compound; space group; theory; result
Mg3CoCr8F48; No. 2; r²SCAN+rVV10; "unit cell volume 703.2 Å³; number of atoms in the cell 60; volume per atom 11.72 Å³"
InAl2C; P63/mmc; PET-OMAD-S (machine-learned potential); "cell volume 117.5 Å³; number of formula units Z 2; volume per atom 14.68 Å³"